First-principles data

## VSSe in P3m1
PBE+D3(BJ) results
volume of the unit cell (3 atoms): 51.92 Å³

## monoclinic C2Li3NaO6 in #12
DFT-PBEsol results
unit-cell volume: 250.1 Å³
number of atoms in the cell: 24
volume per atom: 10.42 Å³

## orthorhombic GeSiTaTi in #47
MACE-MPA-0 (machine-learned potential) results
volume of the conventional unit cell: 127.6 Å³
number of atoms in the cell: 8

## rhombohedral IrMn3Sc2 in #166
DFT-HSE06 results
remark: doubtful: it relaxed to a cell whose proportions differ from the given one's by over 8%
unit cell volume (hexagonal axes, Z = 3): 326.9 Å³

## rhombohedral HgTe2Zn in #160
MACE-MPA-0 (machine-learned potential) results
unit cell volume (hexagonal axes): 399.7 Å³
number of formula units Z: 3
volume per atom: 33.31 Å³

## WZ aluminium arsenide
rSCAN results
unit cell volume: 91.42 Å³
number of formula units Z: 2
volume per atom: 22.86 Å³

## trigonal bismuth telluride iodide (BiTeI) in #156
r2SCAN+D4 results
unit cell volume (3 atoms): 117.1 Å³

## monoclinic Cd2Hg2S3Se in #8
SevenNet-l3i5 (machine-learned potential) results
volume of the conventional unit cell: 441.3 Å³
number of formula units Z: 2

## monoclinic AsBe2P3Sn2 in #5
DFT-r2SCAN results
unit cell volume (16 atoms): 327.4 Å³
volume per atom: 20.46 Å³

## tetragonal vanadium(III) oxyfluoride (VOF) in #92
DFT-r2SCAN results
unit cell volume (12 atoms): 130.8 Å³
volume per atom: 10.90 Å³

## trigonal Ag2NaO9Ta3 in #164
DFT-PBEsol results
volume of the unit cell: 184.8 Å³
number of formula units Z: 1

## Mg2HgI6 in C2/m
rVV10 results
unit cell volume: 643.6 Å³
number of atoms in the cell: 18